First-principles data

The (W(Hf)–v(Hf)) defect complex in HZO (HfZrO₄) [Pc] (atomically ordered alloy) was studied in HSE06 (remark: some electrons of W_Hf–v_Hf(-7) may be the host's own; W_Hf–v_Hf(-7) may not be converged; W_Hf–v_Hf can rearrange into a lower defect; a level of W_Hf–v_Hf may be missing; shallow levels aren't counted), where its most negative thermodynamically stable charge state equals -7 e.